According to Boltzmann equation in r²SCAN+U, KMnFeO4 (P21/m) (temperature: 300) (remark: without scattering by spins) has a mean lattice thermal conductivity at 300 K by the Boltzmann equation in r2SCAN+U of 8.14 W/(m K), a lattice thermal conductivity in r2SCAN+U at 300 K in the worst direction of 3.10 W/(m K) and a ratio of the lattice thermal conductivity in r2SCAN+U at 300 K in the best direction to that in the worst of 3.8.